Simulation summary

## CuGe$_{2}$P$_{3}$ in Imm2, #44
r2SCAN results
vibrational entropy (50 K): 12.6 J/(mol K)
vibrational entropy (100 K): 43.8 J/(mol K)
vibrational entropy (200 K): 106.8 J/(mol K)
vibrational entropy (298 K): 156.0 J/(mol K)
vibrational entropy (600 K): 253.2 J/(mol K)
vibrational entropy (1000 K): 327.6 J/(mol K)

## Ba$_{2}$FeIrO$_{6}$ in P$\bar{3}$m1, #164
r2SCAN+U results
energy above hull: 0.0 meV/atom
states at Fermi level: 0.19 per eV per atom
unenhanced Sommerfeld coefficient: 4.5 mJ/(mol K²)
density: 7.64 g/cm³
formation energy with spin-orbit coupling: -2.151 eV/atom

## Rb₃NaSc₂Cl₉ in P3̄m1
r2SCAN+rVV10 results
energy above hull: 19 meV/atom
cohesive energy: 3.97 eV/atom
states at Fermi level: 0.27 per eV per atom
unenhanced Sommerfeld coefficient: 9.8 mJ/(mol K²)
density: 2.83 g/cm³

## NbV$_{3}$Se$_{2}$S$_{6}$ in Pmm2, #25
r2SCAN+rVV10 results
energy above hull: 57 meV/atom
cohesive energy: 4.82 eV/atom
states at Fermi level: 0.12 per eV per atom
unenhanced Sommerfeld coefficient: 3.2 mJ/(mol K²)
density: 4.33 g/cm³